Q: What does DFT (r2SCAN) give for CuAgSb (I4/mmm)?
A: The electric field gradient (EFG) V$_{zz}$ at antimony nuclei is -3.91 ×10²¹ V/m², the EFG asymmetry parameter η at the Sb site is 0.00, the Sb quadrupolar coupling constant C$_Q$ (absolute value) is 51.4 MHz and the highest nuclear quadrupole resonance frequency of antimony is 15.4 MHz.

Q: What does DFT (r2SCAN) give for tetragonal GeRhZr$_4$ (I422)?
A: The electric field gradient (EFG) V$_{zz}$ at germanium nuclei is 8.49 ×10²¹ V/m², the EFG asymmetry parameter η at the Ge site is 0.00, the Ge quadrupolar coupling constant C$_Q$ (absolute value) is 40.2 MHz and the highest nuclear quadrupole resonance frequency of germanium is 6.70 MHz.

Q: What does DFT (r2SCAN) give for Ca2Pt3CuSi4 (P-4m2)?
A: The electric field gradient (EFG) V$_{zz}$ at calcium nuclei is 1.27 ×10²¹ V/m², the EFG asymmetry parameter η at the Ca site is 0.35, the Ca quadrupolar coupling constant C$_Q$ (absolute value) is 1.25 MHz, the highest nuclear quadrupole resonance frequency of calcium is 0.264 MHz, the electric field gradient (EFG) V$_{zz}$ at copper nuclei is 1.22 ×10²¹ V/m² and the EFG asymmetry parameter η at the Cu site is 0.00.

Task: estimate the DFT (r2SCAN) result for Y4Ru2CuZn (R-3m).
Answer: electric field gradient (EFG) V$_{zz}$ at copper nuclei 0.18 ×10²¹ V/m², EFG asymmetry parameter η at the Cu site 0.00, Cu quadrupolar coupling constant C$_Q$ (absolute value) 0.943 MHz, highest nuclear quadrupole resonance frequency of copper 0.472 MHz, electric field gradient (EFG) V$_{zz}$ at zinc nuclei -0.20 ×10²¹ V/m² and EFG asymmetry parameter η at the Zn site 0.00

Q: What does r2SCAN+rVV10 give for monoclinic AgBr$_6$CdK$_2$ (P2$_1$/c)?
A: The electric field gradient (EFG) V$_{zz}$ at cadmium nuclei is -10.4 ×10²¹ V/m² and the EFG asymmetry parameter η at the Cd site is 0.33.

Q: What does r2SCAN+U+rVV10 give for CsRbCo2Br8 (P-1)?
A: The electric field gradient (EFG) V$_{zz}$ at cesium nuclei is -4.98 ×10²¹ V/m², the EFG asymmetry parameter η at the Cs site is 0.10, the Cs quadrupolar coupling constant C$_Q$ (absolute value) is 0.413 MHz, the highest nuclear quadrupole resonance frequency of cesium is 0.088 MHz, the electric field gradient (EFG) V$_{zz}$ at rubidium nuclei is -1.01 ×10²¹ V/m² and the EFG asymmetry parameter η at the Rb site is 0.17.

Task: estimate the DFT (r2SCAN) result for Eu5O4(SeO3)2Cl3 (C2/m).
Answer: electric field gradient (EFG) V$_{zz}$ at selenium nuclei -36.7 ×10²¹ V/m² and EFG asymmetry parameter η at the Se site 0.11

Q: What does r2SCAN+rVV10 give for Rb2HgTeO4 (I-4)?
A: The electric field gradient (EFG) V$_{zz}$ at tellurium nuclei is -1.93 ×10²¹ V/m², the EFG asymmetry parameter η at the Te site is 0.00, the electric field gradient (EFG) V$_{zz}$ at oxygen nuclei is 14.3 ×10²¹ V/m², the EFG asymmetry parameter η at the O site is 0.04, the O quadrupolar coupling constant C$_Q$ (absolute value) is 8.87 MHz and the highest nuclear quadrupole resonance frequency of oxygen is 2.66 MHz.

Task: estimate the DFT (r2SCAN) result for cubic CaCs$_2$F$_6$Sn (Fm-3m).
Answer: electric field gradient (EFG) V$_{zz}$ at cesium nuclei 0.00 ×10²¹ V/m², electric field gradient (EFG) V$_{zz}$ at calcium nuclei 0.00 ×10²¹ V/m², electric field gradient (EFG) V$_{zz}$ at tin nuclei 0.00 ×10²¹ V/m², electric field gradient (EFG) V$_{zz}$ at fluorine nuclei 2.84 ×10²¹ V/m² and EFG asymmetry parameter η at the F site 0.00

Task: estimate the r2SCAN+rVV10 result for monoclinic C$_8$H$_{16}$Br$_2$CuN$_8$O$_2$ (P2$_1$/c).
Answer: electric field gradient (EFG) V$_{zz}$ at copper nuclei -9.01 ×10²¹ V/m², EFG asymmetry parameter η at the Cu site 0.13, Cu quadrupolar coupling constant C$_Q$ (absolute value) 47.9 MHz, highest nuclear quadrupole resonance frequency of copper 24.0 MHz, electric field gradient (EFG) V$_{zz}$ at oxygen nuclei -19.1 ×10²¹ V/m² and EFG asymmetry parameter η at the O site 0.88

Q: What does DFT (r2SCAN) give for orthorhombic HfSi$_2$ (Fddd)?
A: The electric field gradient (EFG) V$_{zz}$ at hafnium nuclei is 6.73 ×10²¹ V/m², the EFG asymmetry parameter η at the Hf site is 0.52, the Hf quadrupolar coupling constant C$_Q$ (absolute value) is 549 MHz, the highest nuclear quadrupole resonance frequency of hafnium is 114 MHz, the electric field gradient (EFG) V$_{zz}$ at silicon nuclei is -3.98 ×10²¹ V/m² and the EFG asymmetry parameter η at the Si site is 0.18.

Q: What does DFT (r2SCAN) give for orthorhombic Ge$_6$V$_6$Y (Immm)?
A: The electric field gradient (EFG) V$_{zz}$ at yttrium nuclei is -2.84 ×10²¹ V/m² and the EFG asymmetry parameter η at the Y site is 0.42.

Task: estimate the DFT (r2SCAN) result for cubic Au$_4$Zn$_3$ (Im-3m).
Answer: electric field gradient (EFG) V$_{zz}$ at zinc nuclei -0.21 ×10²¹ V/m², EFG asymmetry parameter η at the Zn site 0.00, Zn quadrupolar coupling constant C$_Q$ (absolute value) 0.609 MHz and highest nuclear quadrupole resonance frequency of zinc 0.183 MHz

Q: What does r2SCAN+U give for tetragonal Ag$_5$CuF$_8$ (I-4)?
A: The electric field gradient (EFG) V$_{zz}$ at copper nuclei is -17.9 ×10²¹ V/m², the EFG asymmetry parameter η at the Cu site is 0.00, the Cu quadrupolar coupling constant C$_Q$ (absolute value) is 95.4 MHz and the highest nuclear quadrupole resonance frequency of copper is 47.7 MHz.

Task: estimate the DFT (r2SCAN) result for MoRu4Al3 (P4/mmm).
Answer: electric field gradient (EFG) V$_{zz}$ at molybdenum nuclei -0.40 ×10²¹ V/m², EFG asymmetry parameter η at the Mo site 0.00, Mo quadrupolar coupling constant C$_Q$ (absolute value) 0.215 MHz, highest nuclear quadrupole resonance frequency of molybdenum 0.065 MHz, electric field gradient (EFG) V$_{zz}$ at ruthenium nuclei 2.65 ×10²¹ V/m² and EFG asymmetry parameter η at the Ru site 0.06

Q: What does DFT (r2SCAN) give for orthorhombic perovskite O$_3$ScY?
A: The electric field gradient (EFG) V$_{zz}$ at yttrium nuclei is -9.49 ×10²¹ V/m², the EFG asymmetry parameter η at the Y site is 0.75, the electric field gradient (EFG) V$_{zz}$ at scandium nuclei is 1.53 ×10²¹ V/m², the EFG asymmetry parameter η at the Sc site is 0.90, the Sc quadrupolar coupling constant C$_Q$ (absolute value) is 8.13 MHz and the highest nuclear quadrupole resonance frequency of scandium is 1.59 MHz.

Task: estimate the DFT (r2SCAN) result for cubic BiO$_6$ScSr$_2$ (Fm-3m).
Answer: electric field gradient (EFG) V$_{zz}$ at strontium nuclei 0.00 ×10²¹ V/m², electric field gradient (EFG) V$_{zz}$ at bismuth nuclei 0.00 ×10²¹ V/m², electric field gradient (EFG) V$_{zz}$ at scandium nuclei 0.00 ×10²¹ V/m², electric field gradient (EFG) V$_{zz}$ at oxygen nuclei 7.41 ×10²¹ V/m², EFG asymmetry parameter η at the O site 0.00 and O quadrupolar coupling constant C$_Q$ (absolute value) 4.59 MHz

Task: estimate the r2SCAN+U+rVV10 result for trigonal Cl$_6$HgMnPb (P-31c).
Answer: electric field gradient (EFG) V$_{zz}$ at lead nuclei 0.58 ×10²¹ V/m², EFG asymmetry parameter η at the Pb site 0.06 and electric field gradient (EFG) V$_{zz}$ at manganese nuclei -0.027 ×10²¹ V/m²

Task: estimate the DFT (r2SCAN) result for YScZn4 (P6/mmm).
Answer: electric field gradient (EFG) V$_{zz}$ at zinc nuclei 6.15 ×10²¹ V/m², EFG asymmetry parameter η at the Zn site 0.00, Zn quadrupolar coupling constant C$_Q$ (absolute value) 18.1 MHz and highest nuclear quadrupole resonance frequency of zinc 5.44 MHz

Task: estimate the DFT (r2SCAN) result for orthorhombic Co$_3$Sc$_2$Si$_4$ (Cmce).
Answer: electric field gradient (EFG) V$_{zz}$ at scandium nuclei -2.53 ×10²¹ V/m², EFG asymmetry parameter η at the Sc site 0.97, Sc quadrupolar coupling constant C$_Q$ (absolute value) 13.4 MHz and highest nuclear quadrupole resonance frequency of scandium 2.59 MHz

Q: What does DFT (r2SCAN) give for tetragonal CoScSn$_4$ (I4/mcm)?
A: The electric field gradient (EFG) V$_{zz}$ at scandium nuclei is -3.21 ×10²¹ V/m², the EFG asymmetry parameter η at the Sc site is 0.00, the Sc quadrupolar coupling constant C$_Q$ (absolute value) is 17.1 MHz, the highest nuclear quadrupole resonance frequency of scandium is 3.66 MHz, the electric field gradient (EFG) V$_{zz}$ at cobalt nuclei is -2.63 ×10²¹ V/m² and the EFG asymmetry parameter η at the Co site is 0.00.

Task: estimate the DFT (r2SCAN) result for Ni2RhCu (I4/mmm).
Answer: electric field gradient (EFG) V$_{zz}$ at nickel nuclei -1.11 ×10²¹ V/m², EFG asymmetry parameter η at the Ni site 0.00, Ni quadrupolar coupling constant C$_Q$ (absolute value) 4.36 MHz, highest nuclear quadrupole resonance frequency of nickel 2.18 MHz, electric field gradient (EFG) V$_{zz}$ at rhodium nuclei 0.17 ×10²¹ V/m² and EFG asymmetry parameter η at the Rh site 0.00

Task: estimate the DFT (r2SCAN) result for hexagonal LaTlZn (P6$_3$/mmc).
Answer: electric field gradient (EFG) V$_{zz}$ at lanthanum nuclei -0.12 ×10²¹ V/m², EFG asymmetry parameter η at the La site 0.00, La quadrupolar coupling constant C$_Q$ (absolute value) 0.614 MHz, highest nuclear quadrupole resonance frequency of lanthanum 0.132 MHz, electric field gradient (EFG) V$_{zz}$ at zinc nuclei 6.20 ×10²¹ V/m² and EFG asymmetry parameter η at the Zn site 0.00

Q: What does r2SCAN+rVV10 give for orthorhombic Cs$_2$LiPS$_4$ (Fddd)?
A: The electric field gradient (EFG) V$_{zz}$ at cesium nuclei is 11.0 ×10²¹ V/m², the EFG asymmetry parameter η at the Cs site is 0.74, the Cs quadrupolar coupling constant C$_Q$ (absolute value) is 0.910 MHz, the highest nuclear quadrupole resonance frequency of cesium is 0.184 MHz, the electric field gradient (EFG) V$_{zz}$ at lithium nuclei is -0.011 ×10²¹ V/m² and the EFG asymmetry parameter η at the Li site is 0.52.